r2SCAN and r2SCAN+rVV10 gives monoclinic Ca$_2$ZnSbP (#11) a wavenumber of the highest-lying longitudinal polar phonon of 401 1/cm.
r2SCAN+U and HSE06 gives tetragonal CrSnSbO$_6$ (#102) a wavenumber of the highest-lying longitudinal polar phonon of 785 1/cm.
r²SCAN predicts that orthorhombic CoSbS (cobalt antimony sulfide) (#61) has a wavenumber of the highest-lying longitudinal polar phonon of 367 1/cm.
r2SCAN and r2SCAN+rVV10 gives tetragonal Ag$_2$HgI$_4$ (silver mercury iodide) (#111) a wavenumber of the highest-lying longitudinal polar phonon of 129 1/cm.
r²SCAN predicts that orthorhombic Ag$_2$BO$_2$F (#63) (remark: has imaginary modes) has a wavenumber of the highest-lying longitudinal polar phonon of 1536 1/cm.
r²SCAN predicts that orthorhombic CuBSe$_2$ (#33) has a wavenumber of the highest-lying longitudinal polar phonon of 629 1/cm.
r²SCAN predicts that rhombohedral Ba$_4$PtO$_6$ (#167) has a wavenumber of the highest-lying longitudinal polar phonon of 522 1/cm.
r2SCAN+U and HSE06 predicts that monoclinic MgCrF$_5$ (#15) has a wavenumber of the highest-lying longitudinal polar phonon of 760 1/cm.
r²SCAN gives Nd3NS3 (Pnma) a wavenumber of the highest-lying longitudinal polar phonon of 576 1/cm.
r²SCAN gives orthorhombic Ca$_3$AlAs$_3$ (#62) a wavenumber of the highest-lying longitudinal polar phonon of 349 1/cm.
r²SCAN gives hexagonal LiSrP (#194) a wavenumber of the highest-lying longitudinal polar phonon of 447 1/cm.
r²SCAN predicts that SrScO(BO3) (Pnma) has a wavenumber of the highest-lying longitudinal polar phonon of 1362 1/cm.
r2SCAN+U and HSE06 predicts that rhombohedral PbNiF$_6$ (#148) has a wavenumber of the highest-lying longitudinal polar phonon of 570 1/cm.
r²SCAN predicts that tetragonal Ag$_5$(PO$_4$)Se (#129) has a wavenumber of the highest-lying longitudinal polar phonon of 1029 1/cm.
r²SCAN gives monoclinic Ca$_2$SnO$_2$Se$_2$ (#12) a wavenumber of the highest-lying longitudinal polar phonon of 632 1/cm.
r²SCAN gives SrSnB2S6 (R-3) a wavenumber of the highest-lying longitudinal polar phonon of 873 1/cm.
r2SCAN and r2SCAN+rVV10 predicts that monoclinic ZrSeS$_2$ (#11) has a wavenumber of the highest-lying longitudinal polar phonon of 530 1/cm.
r2SCAN+rVV10 and PBEsol+U gives FeAs2O (Pmc21) a wavenumber of the highest-lying longitudinal polar phonon of 562 1/cm.
r²SCAN predicts that monoclinic KH$_2$PO$_2$ (potassium hypophosphite) (#15) has a wavenumber of the highest-lying longitudinal polar phonon of 2376 1/cm.
r²SCAN gives monoclinic YOF (yttrium oxyfluoride) (#14) a wavenumber of the highest-lying longitudinal polar phonon of 636 1/cm.
r²SCAN predicts that Ba2AgSbO6 (I4/m) has a wavenumber of the highest-lying longitudinal polar phonon of 664 1/cm.
r2SCAN and HSE06 predicts that Sr5Ru4O15 (P-3c1) has a wavenumber of the highest-lying longitudinal polar phonon of 779 1/cm.
r²SCAN predicts that hexagonal Pb$_3$Cd$_3$(BO$_3$)$_4$ (#176) has a wavenumber of the highest-lying longitudinal polar phonon of 1355 1/cm.
r²SCAN gives monoclinic SrCa$_4$P$_8$ (#12) a wavenumber of the highest-lying longitudinal polar phonon of 493 1/cm.
r²SCAN gives cubic InGa$_7$As$_8$ (#216) a wavenumber of the highest-lying longitudinal polar phonon of 280 1/cm.
r²SCAN gives trigonal Na$_2$PdC$_2$ (#164) a wavenumber of the highest-lying longitudinal polar phonon of 525 1/cm.
r2SCAN and HSE06 gives monoclinic Na$_5$PuO$_6$ (#12) a wavenumber of the highest-lying longitudinal polar phonon of 676 1/cm.
r2SCAN and r2SCAN+rVV10 gives rhombohedral KTbS$_2$ (#166) a wavenumber of the highest-lying longitudinal polar phonon of 302 1/cm.
r²SCAN predicts that CuGaSeS (Cc) has a wavenumber of the highest-lying longitudinal polar phonon of 367 1/cm.
r²SCAN predicts that YScV2O8 (I-4m2) has a wavenumber of the highest-lying longitudinal polar phonon of 976 1/cm.